DFT results

With r2SCAN meta-GGA, we obtain for ReBi$_{3}$O$_{8}$ (I2$_{1}$3, #199) a nearest neighbours (Re–O) of 1.73 Å and a nearest neighbours (Bi–O) of 2.14 Å.